First-principles data

PBE+D3(BJ) gives ordered GaSe0.75S0.25 (P3m1, trigonal) (-3.6% biaxial strain in the (0001) plane) a minimum optical phonon frequency ω_min at the Γ point (imaginary modes negative) of 21.05 cm⁻¹.